Simulation summary

| compound | symmetry | system | functional | remark | result |
|---|---|---|---|---|---|
| Ni2CuSn | Pmmn | - | r2SCAN | - | minimum nickel–copper bond distance d_min 2.53 Å; minimum nickel–tin bond distance d_min 2.58 Å |
| Os2HfSi | Fm-3m | temperature: 900, bands: hse06, carriers: holes, doping: 19 | AMSET without the carriers' screening of phonons (r2SCAN's bands fitted to HSE06's, with spin-orbit coupling) | - | p-type Seebeck coefficient S (10¹⁹ cm⁻³, 900 K, AMSET) 295 μV K⁻¹ |
| PtTiO4 | I41md | - | r2SCAN | - | modulus of rigidity (G) 87.9 GPa; tensile modulus 236 GPa; Poisson ratio 0.34; density 7.94 g/cm3; B 244 GPa; universal elastic anisotropy index 3.4 |
| Hg3ZnSTe3 | R3m | - | HSE06 | - | theoretical energy gap 0.51 eV |
| Pd3Pt7 | C2/m | - | r2SCAN | - | n(Pd 4d) per atom summed over filled states 9.2; mean energy of the filled palladium 4d states measured from the Fermi level -2.84 eV; n(Pt 5d) per atom summed over filled states 8.9; mean energy of the filled platinum 5d states measured from the Fermi level -3.28 eV |
| KBa3NbO6 | R-3c | - | r2SCAN | without LO-TO splitting | highest-frequency Γ mode without LO–TO splitting 651 1/cm |
| PtAg3 | P-6m2 | - | r2SCAN | - | platinum 5d density of states at the Fermi energy per eV per platinum atom 0.58; silver 4d density of states at the Fermi energy per eV per silver atom 0.037 |
| LiLaP4O12 | C2/c | - | r2SCAN | without LO-TO splitting | highest-frequency Γ mode without LO–TO splitting 1309 1/cm |
| ZnOs2O6 | P42/mnm | - | r2SCAN | - | basal-plane hole effective mass 1.8 mₑ |
| TiPdZn | P63/mmc | - | r2SCAN | - | n(Ti 3d) per atom summed over filled states 3.0; mean energy of the filled titanium 3d states measured from the Fermi level -1.60 eV; n(Pd 4d) per atom summed over filled states 9.4; mean energy of the filled palladium 4d states measured from the Fermi level -3.58 eV; n(Zn 3d) per atom summed over filled states 9.9; mean energy of the filled zinc 3d states measured from the Fermi level -7.31 eV |
| Mg2ZnP2 | P3m1 | P on Zn's site | r2SCAN with HSE06 band edges | - | (+3/+1) defect level above the top of the valence band 0.29 eV; (+3/+1) defect level below the bottom of the conduction band 1.36 eV; (+1/−1) defect level above the top of the valence band 0.83 eV; (+1/−1) defect level below the bottom of the conduction band 0.82 eV; (−1/−2) defect level above the top of the valence band 0.88 eV; (−1/−2) defect level below the bottom of the conduction band 0.78 eV |
| Ca2NiIO6 | P21/c | - | HSE06 | - | theoretical direct gap E_g^dir 2.26 eV |
| AlB2-type TaB2 | P6/mmm | - | r2SCAN | - | free-carrier plasma frequency 9.3 eV; root-mean-square Fermi velocity 0.99 ×10⁶ m/s; sum of the spin-up and spin-down DOS at the Fermi energy 0.31 per eV per atom; electron-phonon coupling parameter λ_ep 1.12; transport EPC parameter 1.06; phonon energy ħω where cumulative λ_tr(ω) reaches λ_tr/2 16 meV |
| L12 Pd3Sn | Pm-3m | - | MACE-MPA-0 (a learned potential that was trained on PBE), at its own relaxed structure and not DFT's | - | heat of formation -0.51 eV atom⁻¹ |
| Ba2Pt4AgAs3 | P-4m2 | - | r2SCAN | - | electric field gradient V_zz at Ba 0.77 ×10²¹ V/m²; η of the EFG at Ba 1; absolute value of eQV_zz/h at the barium nucleus 4.38 MHz; maximum barium nuclear quadrupole resonance (NQR) frequency 2.53 MHz; electric field gradient V_zz at Ag 4.79 ×10²¹ V/m²; η of the EFG at Ag 0.00 |
| Zr3Zn | Pm-3n | - | r2SCAN | - | compression modulus 100 GPa |
| InS2BrO8 | C2/m | - | r2SCAN | - | electric field gradient V_zz at In 5.59 ×10²¹ V/m²; η of the EFG at In 0.57; absolute value of eQV_zz/h at the indium nucleus 104 MHz; maximum indium nuclear quadrupole resonance (NQR) frequency 16.9 MHz; electric field gradient V_zz at S 1.24 ×10²¹ V/m²; η of the EFG at S 1 |
| TbTeF | R3m | - | r2SCAN | - | atomic volume 24.4 Å3/atom |
| Pb4Se2STe | Cm | +2% uniaxial strain along [001] | HISS+SOC | - | E(ε) − E(0) -0.008 meV/atom; stress along the uniaxial loading direction (positive for tension) -0.003 GPa |
| SrMg2TeO6 | R-3 | 10 GPa | QSGW | - | theoretical minimum direct band gap 8.034 eV |
| Ga4AlP4As | Imm2 | -1.6% biaxial strain in the (010) plane | PBEsol | - | E(ε) − E(0) 5.900 meV/atom; avg. in-plane stress (+ = tension) -2.896 GPa |
| InGa4 | I4/mmm | - | r2SCAN | - | 450 nm reflectance 81 %; 550 nm reflectance 80 %; 633 nm reflectance 79 %; 650 nm reflectance 79 % |
| glassy Ag17Se83 | - | - | r2SCAN+rVV10 | a learned potential made the glass | density 5.248 g/cm3; tensile modulus 21.228 GPa; ⟨CN⟩ 3.005; bond length (mean) 2.547 Å; E_form 0.073 eV atom⁻¹ |
| La2Cu4AgSn3 | P-4m2 | - | r2SCAN | - | D(E_F) 0.37 per eV per atom |